Calculated properties

monoclinic Tl2InSe3 [C2/c] by r2SCAN+rVV10 -> unscreened plasma frequency 2.94 eV, RMS Fermi velocity 5.37 ×10⁵ m/s, figure of merit ρ0λ 32.3 ×10⁻¹⁶ Ω m², minimum plasma frequency 1.42 eV, plasma frequency along the direction where it is highest 3.82 eV, resistivity × MFP along the best axis 19.9 ×10⁻¹⁶ Ω m²
rhombohedral InVF2 [R-3m] by r2SCAN+U+rVV10 -> unscreened plasma frequency 5.92 eV, RMS Fermi velocity 12.2 ×10⁵ m/s, figure of merit ρ0λ 18.9 ×10⁻¹⁶ Ω m², minimum plasma frequency 0.46 eV, plasma frequency along the direction where it is highest 7.24 eV, resistivity × MFP along the best axis 12.7 ×10⁻¹⁶ Ω m²
tetragonal V4Mo4Cr [I4/mmm] by r2SCAN meta-GGA -> unscreened plasma frequency 6.01 eV, RMS Fermi velocity 5.45 ×10⁵ m/s, figure of merit ρ0λ 7.97 ×10⁻¹⁶ Ω m², minimum plasma frequency 5.48 eV, plasma frequency along the direction where it is highest 6.95 eV, resistivity × MFP along the best axis 6.26 ×10⁻¹⁶ Ω m²
tetragonal Sr2NiPt4Si3 [P-4m2] by r2SCAN meta-GGA -> unscreened plasma frequency 3.45 eV, RMS Fermi velocity 4.00 ×10⁵ m/s, figure of merit ρ0λ 18.0 ×10⁻¹⁶ Ω m², minimum plasma frequency 1.83 eV, plasma frequency along the direction where it is highest 4.02 eV, resistivity × MFP along the best axis 13.5 ×10⁻¹⁶ Ω m²
orthorhombic MoCr2MnB4 [Pmm2] by r2SCAN meta-GGA -> unscreened plasma frequency 2.34 eV, RMS Fermi velocity 1.96 ×10⁵ m/s, figure of merit ρ0λ 19.1 ×10⁻¹⁶ Ω m², minimum plasma frequency 1.78 eV, plasma frequency along the direction where it is highest 2.71 eV, resistivity × MFP along the best axis 14.9 ×10⁻¹⁶ Ω m²